| Crystal | Functional | Valence band offset (film relative to the substrate) [eV] | Conduction band offset (film relative to the substrate) [eV] |
|---|---|---|---|
| P63/mmc MoS2(0001) on I-42m Cu2WS4(001) | r²SCAN+rVV10 with HSE06 band edges | 0.649 | -0.207 |
| BaCu2S2(100) [Pnma]/La2Zr2O7(110) [Fd-3m] stack | r²SCAN+rVV10 with HSE06 band edges | 3.18 | -0.332 |
| Cmc21 HfGeTe4(010) on Immm CsO(011) | r²SCAN+rVV10 with HSE06 band edges | 0.47 | -2.10 |
| Ge(111) [Fd-3m]/Th3N4(0001) [R-3m] stack | r²SCAN+rVV10 with HSE06 band edges | 0.89 | -0.67 |
| Ca3PN(110) [Pm-3m]/Ca3WO6(10-1) [P2_1/c] stack | r²SCAN+rVV10 with HSE06 band edges | 4.04 | 1.04 |
| PbTiO3(110) [Pm-3m]/GaAs(110) [F-43m] stack | r²SCAN+rVV10 with HSE06 band edges | -2.32 | -0.916 |
| Rb2TeCl6(110) [Fm-3m]/P2O5(100) [Pnma] stack | r²SCAN+rVV10 with HSE06 band edges | 3.86 | -0.68 |
| R-3m YOF(0001) on P63/mmc BaAgSb(0001) | r²SCAN+rVV10 with HSE06 band edges | -6.43 | -0.13 |
| BaGeF6(10-10) [R-3m]/HfZrO4(001) [P2_1] [ferroelectric hafnia (100)] stack | r²SCAN+rVV10 with HSE06 band edges | -2.71 | 0.130 |
| V2MoO8(010) [Cmm2]/GaAs(110) [F-43m] stack | r²SCAN+rVV10 with HSE06 band edges | -0.881 | -0.239 |
| ScTaO4(110) [P2/c]/AlInAs2(100) [P-4m2] [zincblende (110)] stack | r²SCAN+rVV10 with HSE06 band edges | -4.05 | 0.35 |
| RbCaF3(100) [Pm-3m]/SrTiN2(001) [P4/nmm] stack | r²SCAN+rVV10 with HSE06 band edges | -5.44 | 1.36 |
| R3m InSe(0001) on F-43m BAs(110), fit 3 | r²SCAN+rVV10 with HSE06 band edges | -0.162 | -0.793 |
| ZnS(110) [F-43m]/Te(10-10) [P3_121] stack | r²SCAN+rVV10 with HSE06 band edges | -1.62 | 1.37 |
| Si3Ge(112) [P-4m2] [diamond structure (110)]/MoS2(0001) [P6_3/mmc] stack | r²SCAN+rVV10 with HSE06 band edges | 0.217 | -0.404 |
| Fm-3m SrS(100) on C2/m Ga2O3(100) | r²SCAN+rVV10 with HSE06 band edges | 2.27 | 1.51 |